DFT (r2SCAN) run on intermetallic La2InGa2 (Cmmm, No. 65) finished: energy width ΔE of the hyperbolic window = 0.00 eV, mean imaginary part of the interband dielectric function from 800 to 2500 nm = 31
DFT (r2SCAN) run on lanthanum manganese carbide (LaMn2C2) (I4/mmm, No. 139) finished: energy width ΔE of the hyperbolic window = 0.00 eV, mean imaginary part of the interband dielectric function from 800 to 2500 nm = 26
DFT (r2SCAN) run on intermetallic RuAuAl2 (P4/mmm, No. 123) finished: energy width ΔE of the hyperbolic window = 0.00 eV, mean imaginary part of the interband dielectric function from 800 to 2500 nm = 22
DFT (r2SCAN) run on intermetallic Ba2Pt5Au5 (Pmmm, No. 47) finished: energy width ΔE of the hyperbolic window = 0.00 eV, mean imaginary part of the interband dielectric function from 800 to 2500 nm = 21